DFT results

Task: estimate the DFT-r2SCAN result for Ba1 Cs4 I6 (space group R3̄c, no. 167).
Answer: volume of the unit cell (hexagonal axes) 3645 Å³ and number of atoms in the cell 66

Task: estimate the HSE06+D3(BJ) result for C₂H₆Cu (space group P2₁/c, no. 14).
Answer: volume of the unit cell 134.4 Å³, number of formula units Z 2 and volume per atom 7.466 Å³

Q: What does rev-vdW-DF2 give for B1 In1 N2 (space group Amm2, no. 38)?
A: The cell volume V is 380.3 Å³ and the number of atoms in the cell is 32.

Task: estimate the HISS result for Bi2 Cd2 Ge1 P2 Si1 (space group C2, no. 5).
Answer: unit-cell volume 427.5 Å³ and number of formula units Z 2

Q: What does DFT-PBE give for rock-salt MgSe (space group Fm-3m)?
A: The unit cell volume is 167.1 Å³, the number of atoms in the cell is 8 and the volume per atom is 20.88 Å³.

Task: estimate the DFT (LDA) result for rock-salt gallium nitride (space group Fm3̄m, no. 225).
Answer: cell volume 74.56 Å³ and number of atoms in the cell 8

Task: estimate the PET-OMat-S (machine-learned potential) result for La1 Ni1 S3 Sc1 (space group P2₁/m, no. 11).
Answer: volume of the conventional unit cell (Z = 2) 237.5 Å³ and volume per atom 19.79 Å³

Task: estimate the r2SCAN+D3(BJ) result for Au3NbSeTe3 (space group R3m).
Answer: cell volume V (hexagonal axes, Z = 3) 699.3 Å³

Q: What does MACE-MPA-0 (machine-learned potential) give for Au3 Pd4 (space group Immm, no. 71)?
A: The conventional cell volume is 232.2 Å³ and the number of formula units Z is 2.

Task: estimate the rev-vdW-DF2 result for Pt3 Zn1 (space group Cmmm, no. 65).
Answer: unit cell volume (8 atoms) 119.6 Å³ and volume per atom 14.95 Å³

Task: estimate the DFT-r2SCAN result for hexagonal gadolinium disilicide.
Answer: volume of the unit cell 57.96 Å³ and number of atoms in the cell 3

Q: What does DFT-r2SCAN give for Ba1 Cs1 Hg4 (space group P6/mmm, no. 191)?
A: The unit-cell volume (Z = 1) is 219.8 Å³ and the volume per atom is 36.63 Å³.